formula & symmetry & functional & ion-clamped dielectric constant & real part of the refractive index & birefringence Δn & electronic zero-frequency reflectivity R(0) & electronic contribution to the polarizability [Å³ per formula unit] \\
\hline
MgInCrS4 & Imma & DFT-HSE06 & 6.01 & 2.45 & 0.116 & 0.177 & 21.6 \\
chalcopyrite BeSiN$_{2}$ & - & DFT-HSE06 & 4.24 & 2.06 & 0.007 & 0.120 & 4.13 \\